Simulation summary

At the r²SCAN level, Nb14WMn (space group P4/mmm) shows a conventional cell volume of 282.2 Å³, a number of atoms in the cell of 16 and a volume per atom of 17.64 Å³. At the r²SCAN level, V3Rh5 (space group Amm2) shows a conventional cell volume of 215.8 Å³ and a number of formula units Z of 2. According to r2SCAN+D3, orthorhombic KYTe₂O₆ (space group Pnma) has a conventional cell volume of 680.4 Å³, a number of atoms in the cell of 40 and a volume per atom of 17.01 Å³. At the GAM level, orthorhombic NaBa₂O₃ (space group Immm) shows a conventional cell volume (Z = 2) of 236.1 Å³. According to SevenNet-0 (machine-learned potential), SiTiN2O (space group I4mm) has a conventional cell volume of 127.0 Å³, a number of atoms in the cell of 10 and a volume per atom of 12.70 Å³. According to r2SCAN+rVV10, monoclinic SrBaRb₂Cl₆ (space group P2₁/c) has a conventional cell volume of 688.2 Å³ and a number of atoms in the cell of 20. According to r2SCAN+U, tetragonal NiRb₂O₂ (space group I4/mmm) has a conventional cell volume (Z = 2) of 225.9 Å³. According to r²SCAN, hexagonal Zn₂SSe (space group P6̄m2) has a conventional cell volume of 70.66 Å³ and a number of atoms in the cell of 4. At the r2SCAN+rVV10 level, O3-ScNaO₂ (space group R3̄m) shows a conventional cell volume (hexagonal axes, 12 atoms) of 138.8 Å³. At the optB86b-vdW level, orthorhombic NiLuC₂ (space group Amm2) shows a conventional cell volume of 91.20 Å³ and a number of formula units Z of 2. According to r²SCAN, monoclinic In₃NPAs (space group Cm) has a conventional cell volume (12 atoms) of 271.6 Å³ and a volume per atom of 22.63 Å³. According to PBEsol, rhombohedral Co₄Fe₃CrMn₃Si₅ (space group R3m) (remark: doubtful) has a conventional cell volume (hexagonal axes, Z = 3) of 510.0 Å³ and a volume per atom of 10.63 Å³. According to PET-OMAD-S+D3(BJ) (machine-learned potential), W3S4Se2 (space group Cm) has a conventional cell volume (18 atoms) of 310.3 Å³ and a volume per atom of 17.24 Å³. According to r2SCAN+rVV10, monoclinic NiCl₂ (space group P2₁/c) has a conventional cell volume of 119.8 Å³ and a number of formula units Z of 2. At the rigid-ion Morse (force field) level, orthorhombic FeCuSrO₃ (space group Amm2) (remark: doubtful: it relaxed to a cell whose proportions differ from the given one's by over 8%) shows a conventional cell volume (12 atoms) of 151.6 Å³. At the r²SCAN level, rhombohedral RbCrC₂O₆ (space group R3̄) shows a conventional cell volume (hexagonal axes) of 383.4 Å³ and a number of atoms in the cell of 30. According to PBEsol, alpha-GeTe has a conventional cell volume (hexagonal axes) of 157.4 Å³ and a number of atoms in the cell of 6. At the PBEsol+D3(BJ) level, BaS2 (space group Immm) shows a conventional cell volume of 168.4 Å³, a number of atoms in the cell of 6 and a volume per atom of 28.07 Å³. At the PBEsol level, orthorhombic Sr₃BaO₈ (space group Fmmm) shows a conventional cell volume of 747.8 Å³ and a number of formula units Z of 4. According to r2SCAN+D4, 4H-SiC (space group P63mc) has a conventional cell volume of 81.98 Å³ and a number of atoms in the cell of 8. At the PBE level, trigonal Al₃GaB₂N₆ (space group P3m1) shows a conventional cell volume of 111.5 Å³, a number of atoms in the cell of 12 and a volume per atom of 9.289 Å³. At the AM05 level, tetragonal AlZr₄Mg₃ (space group P4/mmm) shows a conventional cell volume of 165.8 Å³ and a number of formula units Z of 1. At the optB86b-vdW level, orthorhombic BiPt (space group Pmma) shows a conventional cell volume of 184.2 Å³ and a number of atoms in the cell of 8. At the r2SCANh level, hexagonal MgSr₄SiTe₂Se (space group P6₃/mmc) shows a conventional cell volume of 586.1 Å³ and a number of formula units Z of 2. According to HSE06, orthorhombic Ag₃Cu₂ (space group Immm) has a conventional cell volume (Z = 2) of 155.2 Å³. According to r²SCAN, TiFeCo4Si2 (space group P4/mmm) has a conventional cell volume (8 atoms) of 90.64 Å³. At the r2SCAN+rVV10 level, monoclinic NpBa₂K₃Se₆ (space group C2/m) shows a conventional cell volume of 798.0 Å³, a number of atoms in the cell of 24 and a volume per atom of 33.25 Å³. According to PBEsol, tetragonal ZnCoRhTa (space group I4̄m2) has a conventional cell volume of 107.4 Å³ and a number of formula units Z of 2. At the r²SCAN level, tetragonal Sn₈Zn₈Au₇Ir (space group P4̄2m) shows a conventional cell volume of 497.5 Å³ and a number of atoms in the cell of 24. At the SevenNet-0 (machine-learned potential) level, cubic Ga₃AlN₄ (space group Pm3̄m) shows a conventional cell volume of 75.10 Å³ and a number of formula units Z of 1. According to r2SCAN+rVV10, Cu2CdSiSe4 (space group Pmn21) has a conventional cell volume of 353.4 Å³, a number of atoms in the cell of 16 and a volume per atom of 22.09 Å³. At the PET-OMat-S (machine-learned potential) level, cubic InCu₄Fe (space group F4̄3m) (remark: not the ground state) shows a conventional cell volume (24 atoms) of 328.6 Å³.